formula	space group	theory	formation energy E$_f$ of the most favorable swap defect between two different elements [eV]
lithium magnesium scandium oxide LiMg$_6$ScO$_8$	P4/mmm, No. 123	r2SCAN	-0.02